Computed values

Fe₃GeMo₂ in No. 166
functional: r²SCAN
shortest Fe–Fe distance: 2.38 angstrom
distance between the nearest iron and germanium atoms: 2.44 angstrom
distance between the nearest molybdenum and germanium atoms: 2.80 angstrom

NdSe₂Tl in No. 166
functional: r²SCAN+rVV10
maximum phonon wavenumber: 195 cm-1
highest zone-center longitudinal optical phonon frequency: 195 cm-1
mean phonon frequency: 99 cm-1
Debye temperature from the mean phonon frequency: 190 K
largest phonon DOS gap: 0 cm-1
zero-point energy (ZPE): 18.4 meV per atom

C₂₆H₁₆N₈O₂ in No. 2
functional: r²SCAN+rVV10
effective mass of holes at 18° to the ac-plane normal: 25 m0
hole effective mass at 13° from [101̄]: 38 m0

BaSSr₂Te₂ in No. 15
functional: GGA-PBEsol
V/N: 34.8 Å3/atom

Al₂Cs₃Sb₃ in No. 11, electron self-trapping
functional: r²SCAN+rVV10
remark: no self-trapped carrier was found
self-trapping energy: 0.00 eV

BiSe₃Sr in No. 12
functional: HSE
calculated minimum direct energy gap: 1.61 eV
calculated SOC-corrected band gap: 1.08 eV
calculated minimum direct band gap with spin-orbit coupling: 1.11 eV

HfPdPtSc in No. 216
functional: r²SCAN
heat of formation: -0.99 eV atom⁻¹

Au₁₂Cu₆Ni in No. 148
functional: r²SCAN
mean atoms-in-molecules (AIM) basin volume for Ni: 11.5 Å^3
mean atoms-in-molecules (AIM) basin volume for Cu: 11.4 Å^3
mean atoms-in-molecules (AIM) basin volume for Au: 17.7 Å^3

Al₄CoO₈Zn in No. 216
functional: r²SCAN+U
mean atoms-in-molecules (AIM) basin volume for Zn: 10.2 Å^3
mean atoms-in-molecules (AIM) basin volume for Co: 10.6 Å^3
mean atoms-in-molecules (AIM) basin volume for Al: 3.2 Å^3
mean atoms-in-molecules (AIM) basin volume for O: 12.4 Å^3

Au₄BaCa₂Y in No. 166
functional: r²SCAN
remark: metallic, and in good metals electrons carry most of the heat
bulk/shear modulus ratio: 2.13
longitudinal wave speed cL: 2.76 km s⁻¹
transverse wave speed cT: 1.48 km s⁻¹
average acoustic velocity: 1.66 km s⁻¹
T_Debye: 166 K
minimum lattice thermal conductivity: 0.36 W/mK

AlS₃Y in No. 40
functional: r²SCAN+rVV10
heat of formation: -1.79 eV atom⁻¹

Ag₄Cu₂La₃ in No. 12
functional: r²SCAN
absorption cross section per particle volume (C_abs/V) for a small sphere immersed in water, 400 to 700 nm: 33 μm²/μm³
absorption cross section per particle volume (C_abs/V) for a small sphere immersed in water, 700 to 1350 nm: 3.3 μm²/μm³

BaMnP in No. 129
functional: r²SCAN+rVV10
heat of formation: -0.93 eV atom⁻¹

SiSe₂ (silicon(IV) selenide) in No. 14, As(Se), Wyck. 4e, frac. coords 0.42 0.17 0.4, defect's lowest-energy growth limit
functional: r²SCAN+rVV10 with HSE06 band edges
formation energy with the Fermi level at midgap: 1.05 eV

Au₂F₈Li in No. 12
functional: r²SCAN+rVV10
V/N: 12.6 Å3/atom

CrLa₃Mn₃O₁₂Sr in No. 146
functional: r²SCAN+U
remark: without LO-TO splitting
highest optical phonon frequency at Γ: 727 cm-1

TaPt3 in Pmmn
functional: r²SCAN
magnetization M: 0.00 μB per atom

TaS₂(0001) [P6₃/mmc]/GdScO₃(001) [Pnma] stack
functional: r²SCAN+rVV10
remark: this method failed a lab check: work of separation
work of separation: 0.62 J/m^2

AuGa₂La₈ in No. 12
functional: r²SCAN
shear elastic modulus: 13.2 GPa
tensile modulus: 35.5 GPa
lateral contraction ratio ν: 0.34
crystal density: 6.99 g/cm³
bulk modulus of elasticity: 37.0 GPa
universal anisotropy factor AU: 1.6

AsBiHgSn in No. 24
functional: rSCAN
calculated band gap: 0.00 eV

Cl₃Cs₃O₈S₂Sn₂ in No. 12, tin-119 Mössbauer spectra
functional: r²SCAN
Sn isomer shift relative to CaSnO₃ or SnO₂: 3.54 mm/s
quadrupolar splitting for Sn: 1.54 mm/s
zz component of the Sn electric-field-gradient tensor in its principal axis system: -18.5 ×10²¹ V/m²
asymmetry parameter of the electric field gradient at Sn: 0.17

GaI₂MgTe in No. 160
functional: r²SCAN+rVV10
magnetization M: 0.00 μB per atom

Ga₂Se₂Te in No. 109
functional: DSH
calculated largest energy gap near the Fermi level: 3.065 eV
calculated HOMO-LUMO energy gap ΔEHL: 3.065 eV

Ge₂SSc₃ in No. 71
functional: r²SCAN
transition temperature Tc calculated with μ* set to 0.10: 0.18 K
transition temperature Tc calculated with μ* set to 0.16: 0.00 K

Au₂Cu₃Si in No. 8
functional: r²SCAN
remark: metallic, and in good metals electrons carry most of the heat
bulk/shear modulus ratio: 4.85
longitudinal wave speed cL: 3.83 km s⁻¹
transverse wave speed cT: 1.54 km s⁻¹
average acoustic velocity: 1.75 km s⁻¹
T_Debye: 215 K
minimum lattice thermal conductivity: 0.66 W/mK

NbW, (111)-cut slab, t ≈ 7 Å, outermost Nb atoms replaced with Mo
functional: HSE
calculated band gap: 0.00 eV

CdRb₂SnTe₄ in No. 121
functional: GGA-PBEsol
single-crystal elastic constant C13: 8.28 GPa
single-crystal elastic constant C33: 44.51 GPa
single-crystal elastic constant C44: 7.55 GPa
Voigt-Reuss-Hill Poisson ratio ν_VRH: 0.270
longitudinal acoustic velocity (polycrystalline average): 2.375 km s⁻¹
aggregate shear-wave velocity VS: 1.333 km s⁻¹

MoNiW₂ in No. 225
functional: PET-OMat-S (machine-learned potential)
V/N: 14.9 Å3/atom

B20 rhenium monosilicide
functional: r²SCAN
crystal density: 13.14 g/cm³
ΔE vs. competing phases: 53 meV per atom
crystal binding energy relative to isolated atoms: 6.31 eV atom⁻¹
N(EF): 0.62 per eV per atom
observed: density = 13.07 g/cm³ (FeSi type)

Au₄CaInY₂ in No. 166
functional: r²SCAN
Drude plasma energy ħΩ_p: 3.86 eV
rms band velocity at the Fermi level: 5.26 ×10⁵ m/s
resistivity–mean free path product (ρλ): 19.0 ×10⁻¹⁶ Ω m²
ωp,min: 3.79 eV
largest principal plasma frequency: 4.00 eV
figure of merit ρλ along the optimal transport axis: 17.7 ×10⁻¹⁶ Ω m²

Al₆Nb₂Ni₃Rh in No. 107, at 20 gigapascals
functional: PET-MAD-S 1.6 (machine-learned potential)
remark: without LO-TO splitting
highest optical phonon frequency at Γ: 433 cm-1

Al₄HfNb in No. 216
functional: r²SCAN
absorptive part of the interband relative permittivity at 0.5 eV: 66
absorptive part of the interband relative permittivity at 0.75 eV: 39
absorptive part of the interband relative permittivity at 1 eV: 24
absorptive part of the interband relative permittivity at 1.25 eV: 21
absorptive part of the interband relative permittivity at 1.5 eV: 21
absorptive part of the interband relative permittivity at 2 eV: 26